With r2SCAN, we obtain for WMoO6 (space group R3m, #160) a conventional cell volume (hexagonal axes) of 339.0 Å³, a number of formula units Z of 3 and a volume per atom of 14.13 Å³.

Calculations on TaPO5 (space group P4/nmm, #129) with SevenNet-l3i5+D3(BJ) (machine-learned potential) yield a conventional cell volume (14 atoms) of 168.5 Å³.

With PBE, we obtain for W2CrS6O3 (space group Cmmm, #65) a conventional cell volume of 573.6 Å³ and a number of formula units Z of 2.

With r2SCAN, we obtain for RbMgPO4 (space group Pna21, #33) a unit-cell volume of 445.2 Å³ and a number of formula units Z of 4.

With r2SCAN, we obtain for Ga2NP (space group Cm, #8) a cell volume V of 370.4 Å³ and a number of formula units Z of 6.

Calculations on La2Sc2Sn2N (space group I4/mmm, #139) with HSE06 yield a unit cell volume (Z = 2) of 341.6 Å³.

Calculations on Pb2Au (space group I4/mcm) with LDA yield a unit cell volume of 294.9 Å³, a number of atoms in the cell of 12 and a volume per atom of 24.58 Å³.

With PET-OMat-S (machine-learned potential), we obtain for epsilon-TiH2 (space group I4/mmm) a conventional cell volume of 43.11 Å³, a number of atoms in the cell of 6 and a volume per atom of 7.186 Å³.